cubic mercuric fluoride
functional: PBE
net moment m per formula unit: 0.00 μB

tetragonal MnRh₄ (#87)
functional: r²SCAN
net moment m per formula unit: 0.00 μB

LiAlF4 (Pnc2)
functional: HSE06
net moment m per formula unit: 0.00 μB

ScNbMnFe (P42/mmc)
functional: AM05
net moment m per formula unit: 0.47 μB